{"compound": "HfTa3Te", "space_group": "P4/nmm", "method": "r2SCAN+rVV10", "unit cell volume (10 atoms) [Å³]": 208.4}
{"compound": "BiInLa4", "space_group": "C2/c", "method": "r2SCAN meta-GGA", "volume of the conventional unit cell [Å³]": 819.4, "number of formula units Z": 4}